Calculated properties

Compound  Symmetry  Theory  Remark  Result
monoclinic AlAs₅BIn₄P  Cm, No. 8  PET-OMat-S (machine-learned potential)  -  cell volume 600.8 Å³; number of formula units Z 2; volume per atom 25.03 Å³
monoclinic MoS₂Se₂W  Cm, No. 8  GFN1-xTB (tight binding)  doubtful: it relaxed to a cell whose proportions differ from the given one's by over 8%  cell volume 434.0 Å³; number of atoms in the cell 24; volume per atom 18.08 Å³
hexagonal AlCaPt  P-62m, No. 189  GGA-PBEsol  -  volume of the unit cell (Z = 3) 173.7 Å³
tetragonal AuHfTi  P4/nmm, No. 129  SevenNet-0 (machine-learned potential)  doubtful: it relaxed to a cell whose proportions differ from the given one's by over 8%  unit cell volume (Z = 2) 113.4 Å³
beta-Co  -  GGA-PBEsol  -  unit-cell volume 41.96 Å³; number of atoms in the cell 4
tetragonal AgCl₃K₂  I4/mmm, No. 139  GGA-PBE  -  unit cell volume (12 atoms) 345.0 Å³
tetragonal As₄HfZr₂  I-42d, No. 122  r2SCAN+SOC  -  unit-cell volume 540.3 Å³; number of atoms in the cell 28
tetragonal Al₄AsS₃  I4/mmm, No. 139  r²SCAN  -  unit cell volume (16 atoms) 277.0 Å³
Ta5W3  Im-3m  HSE  -  unit cell volume 273.3 Å³; number of atoms in the cell 16; volume per atom 17.08 Å³
tetragonal CdTi₂  I4/mmm, No. 139  r²SCAN  -  volume of the conventional unit cell 109.0 Å³; number of formula units Z 2
rhombohedral GeSn₃Te₄  R3m, No. 160  GGA-PBEsol  -  cell volume V (hexagonal axes) 719.5 Å³; number of atoms in the cell 24; volume per atom 29.98 Å³
trigonal Au₂Rh₃Th  P-3m1, No. 164  r²SCAN  -  cell volume (Z = 4) 418.3 Å³; volume per atom 17.43 Å³
InAlS2  C2  GGA-PBEsol  -  unit cell volume 406.8 Å³; number of formula units Z 4; volume per atom 25.43 Å³
orthorhombic Fe₅Ge  Cmmm, No. 65  GGA-PBEsol  doubtful: it relaxed to a cell whose proportions differ from the given one's by over 8%  cell volume V (Z = 2) 132.5 Å³
Y3RhAgPdGa3  P-6  r²SCAN  -  cell volume (Z = 1) 178.4 Å³; volume per atom 19.83 Å³
Ca3Bi2  P-3m1  GGA-PBE  doubtful: it relaxed to a cell whose proportions differ from the given one's by over 8%  conventional cell volume 180.3 Å³; number of atoms in the cell 5; volume per atom 36.05 Å³
W18O49  P2/m  HSE  -  volume of the conventional unit cell 875.0 Å³; number of formula units Z 1
tetragonal Ga₅Ta₂Zn  P-4m2, No. 115  r²SCAN  -  cell volume V 123.8 Å³; number of formula units Z 1
orthorhombic O₄Ti₃  Cmcm, No. 63  r²SCAN  -  cell volume V 274.7 Å³; number of atoms in the cell 28
triclinic AuCdS₂  P-1, No. 2  r2SCANh  -  cell volume V (8 atoms) 177.1 Å³; volume per atom 22.14 Å³
monoclinic GeHfO₇Y₂  Cm, No. 8  GGA-PBEsol  -  unit cell volume (22 atoms) 328.2 Å³
rhombohedral AuO₂P  R-3m, No. 166  GGA-PBE  -  unit-cell volume (hexagonal axes) 161.2 Å³; number of atoms in the cell 12
tetragonal AgB₂LiS₄  I-4, No. 82  HSE  -  unit-cell volume (Z = 2) 246.3 Å³; volume per atom 15.39 Å³
orthorhombic CMoNbSi  Pmn2₁, No. 31  GGA-PBEsol  -  unit cell volume 103.3 Å³; number of formula units Z 2; volume per atom 12.92 Å³